Calculated properties

Task: estimate the r²SCAN+rVV10 with HSE06 band edges result for Sb vacancy in Bi3SbTe6 [R-3m].
Answer: transition level (+1/-3) above Ev 0.18 eV and transition level (+1/-3) below Ec 0.53 eV

Q: What does HSE give for the Cr_Mg defect in MgCd2Se2S [Cmc21]?
A: The donor level (+1/0) above Ev is 0.86 eV and the donor level (+1/0) below Ec is 1.61 eV.

Q: What does HSE give for the F_i-Sc_Hf associate in monoclinic hafnia (remark: the host may rearrange around Sc_Hf–F_i(-1); Sc_Hf–F_i can rearrange into a lower defect)?
A: The double acceptor level (-1/-2) above Ev is 1.62 eV and the double acceptor level (-1/-2) below Ec is 4.07 eV.

Q: What does r²SCAN+rVV10 with HSE06 band edges give for the V_Mg defect in ordered Mg0.25Hg0.25Cd0.5S [I-42m] (remark: further charges may be stable)?
A: The transition level (+4/+2) above Ev is 0.10 eV, the transition level (+4/+2) below Ec is 2.11 eV, the transition level (+2/0) above Ev is 0.73 eV, the transition level (+2/0) below Ec is 1.49 eV, the transition level (0/-2) above Ev is 1.21 eV and the transition level (0/-2) below Ec is 1.00 eV.

Task: estimate the HSE result for the Sn_i defect in RbSn2(PO4)3 [R-3] (remark: further charges may be stable).
Answer: transition level (+4/+2) above Ev 0.93 eV, transition level (+4/+2) below Ec 4.78 eV, transition level (+2/0) above Ev 3.65 eV and transition level (+2/0) below Ec 2.05 eV

Task: estimate the r²SCAN result for the V_Y-Ca_Y associate in cubic yttria [Ia-3] (remark: the host may rearrange around Ca_Y–v_Y(0); the host may rearrange around Ca_Y–v_Y(-1)).
Answer: acceptor level (0/-1) above Ev 0.32 eV

Q: What does r²SCAN with HSE06 band edges give for Zn vacancy in Zn2WO4 [C2/c]?
A: The acceptor level (0/-1) above Ev is 0.95 eV, the acceptor level (0/-1) below Ec is 0.92 eV, the double acceptor level (-1/-2) above Ev is 1.05 eV and the double acceptor level (-1/-2) below Ec is 0.82 eV.

Q: What does HSE give for the C_N defect in Tb3ONSe2 [C2/m] (remark: 4f levels left out)?
A: The triple donor level (+3/+2) above Ev is 0.53 eV, the triple donor level (+3/+2) below Ec is 2.41 eV, the double donor level (+2/+1) above Ev is 0.56 eV, the double donor level (+2/+1) below Ec is 2.38 eV, the donor level (+1/0) above Ev is 0.86 eV and the donor level (+1/0) below Ec is 2.07 eV.

Q: What does PBE0 give for the V_O-Ti_Hf associate in hafnium silicate (HfSiO4) [I41/amd]?
A: The double donor level (+2/+1) above Ev is 3.34 eV, the donor level (+1/0) above Ev is 4.16 eV, the acceptor level (0/-1) above Ev is 4.30 eV and the double acceptor level (-1/-2) above Ev is 6.13 eV.

Q: What does r²SCAN+rVV10 with HSE06 band edges give for the V_Te defect in ordered Cd0.5Zn0.5Te [Cm] (on the 2a site, fractional coordinates 0.44, 0, 0.79)?
A: The transition level (+2/0) above Ev is 0.51 eV, the transition level (+2/0) below Ec is 1.33 eV, the transition level (0/-2) above Ev is 1.50 eV and the transition level (0/-2) below Ec is 0.33 eV.

Task: estimate the PBE0 result for the V_Zn-N_O associate in IGZO (InGaZnO4) [P2/m] (ordered arrangement of the alloy atoms) (remark: the host may rearrange around N_O–v_Zn(+5); N_O–v_Zn(+5) may not be converged; N_O–v_Zn(+3) can rearrange into a lower defect; the host may rearrange around N_O–v_Zn(+3); N_O–v_Zn can rearrange into a lower defect).
Answer: transition level (+5/+3) above Ev 0.85 eV

Q: What does r²SCAN give for the Li_Ga-Li_Ga associate in gallium nitride (GaN) (remark: Li_Ga–Li_Ga(-4) may not be converged)?
A: The transition level (-3/-4) above Ev is 2.30 eV.

Q: What does DD-RSH-CAM give for the Si_i defect in thortveitite (scandium disilicate) (remark: further charges may be stable)?
A: The transition level (+4/+2) above Ev is 4.43 eV, the transition level (+4/+2) below Ec is 4.28 eV, the double donor level (+2/+1) above Ev is 5.57 eV, the double donor level (+2/+1) below Ec is 3.13 eV, the donor level (+1/0) above Ev is 5.90 eV and the donor level (+1/0) below Ec is 2.81 eV.

Task: estimate the r²SCAN with HSE06 band edges result for the Hf_i defect in Hf2N2S [Immm] (remark: further charges may be stable).
Answer: transition level (+4/+3) above Ev 0.99 eV, transition level (+4/+3) below Ec 2.22 eV, triple donor level (+3/+2) above Ev 1.31 eV, triple donor level (+3/+2) below Ec 1.90 eV, double donor level (+2/+1) above Ev 2.19 eV and double donor level (+2/+1) below Ec 1.02 eV

Task: estimate the HSE result for the V_Pd defect in palladium thiophosphate (Pd3P2S8) [P-3m1].
Answer: double acceptor level (-1/-2) above Ev 1.64 eV and double acceptor level (-1/-2) below Ec 0.96 eV

Q: What does HSE give for O on Bi's site in Ca6Bi2AsP [P21/c]?
A: The donor level (+1/0) above Ev is 1.15 eV and the donor level (+1/0) below Ec is 0.22 eV.